Computed values

SevenNet-0 (machine-learned potential) predicts that monoclinic MgCd$_5$S$_4$Te$_2$ (space group Cm) has a formation energy of -0.7 eV atom⁻¹.
BEEF-vdW gives Pd5NiGe4 (space group Pm) (remark: doubtful: it includes the strain energy of another functional's geometry) a formation energy of -0.3 eV atom⁻¹.
DFT (r2SCAN) gives monoclinic Ca$_3$Zn$_2$P$_4$ (space group C2/m) a formation energy of -1.0 eV atom⁻¹.
DFT (r2SCAN) predicts that hexagonal Fe$_5$Si (space group P$\bar{6}$2m) (remark: doubtful: it includes the strain energy of another functional's geometry) has a formation energy of 0.2 eV atom⁻¹.